Computed values

Formula, Symmetry, Theory, Result
CrO(SO₄), P-1, r2SCAN+U, magnetic moment 2.00 μB/formula unit
Ca₂C₃, C2/m, r²SCAN, total spin moment 0.00 μB per formula unit